DFT results

Task: estimate the LDA result for TiTa3N4 [P-6m2].
Answer: cell volume V (8 atoms) 81.93 Å³

Q: What does r2SCAN give for FeTl3 [P42/mnm]?
A: The cell volume V (16 atoms) is 400.2 Å³.

Q: What does HSE06 give for Sc4InGa [Amm2]?
A: The cell volume V is 262.5 Å³ and the number of formula units Z is 2.

Task: estimate the GFN1-xTB (tight binding) result for SnPbGe2Si16 [Pm].
Answer: cell volume V 468.6 Å³ and number of atoms in the cell 20

Q: What does r²SCAN+SOC give for V4Pt [R-3m]?
A: The cell volume V (hexagonal axes) is 201.8 Å³, the number of formula units Z is 3 and the volume per atom is 13.46 Å³.

Task: estimate the r2SCAN result for Rh2Sb [P63/mmc].
Answer: cell volume V (Z = 2) 107.1 Å³

Q: What does SG4 give for ZnCu5 [P4/mmm]?
A: The cell volume V (6 atoms) is 70.32 Å³ and the volume per atom is 11.72 Å³.

Q: What does r2SCAN give for LaNiSb2 [P4/nmm]?
A: The cell volume V is 197.2 Å³ and the number of formula units Z is 2.

Task: estimate the r2SCAN result for NaPu(SO4)2 [I-4].
Answer: cell volume V (24 atoms) 280.6 Å³

Task: estimate the r²SCAN+D3(BJ) result for ScMoB2 [Amm2].
Answer: cell volume V 89.93 Å³ and number of atoms in the cell 8

Q: What does r2SCAN give for LiIn3Sb2Te2 [P-4m2]?
A: The cell volume V (8 atoms) is 273.9 Å³ and the volume per atom is 34.23 Å³.

Q: What does PET-MAD-S 1.6+D3(BJ) (machine-learned potential) give for Cu2TiF6 [P-31m]?
A: The cell volume V (Z = 1) is 105.3 Å³.

Task: estimate the r2SCAN result for EuCu5 [P6/mmm].
Answer: cell volume V 90.90 Å³, number of formula units Z 1 and volume per atom 15.15 Å³

Q: What does r2SCAN give for Fe7Ni [Im-3m]?
A: The cell volume V (16 atoms) is 185.8 Å³.

Task: estimate the MS-B86bl result for zircon-type LuVO4.
Answer: cell volume V 314.9 Å³ and number of formula units Z 4

Q: What does HSE06 give for SnGe7B24 [Cm]?
A: The cell volume V is 690.6 Å³ and the number of formula units Z is 2.